We ran r2SCAN meta-GGA on the (110) surface of ErNi4Au in F-43m (ending in half a plane of Ni over ErNi2Au) and found that its outer atoms move out from slab middle (Ni) is -0.19 Å.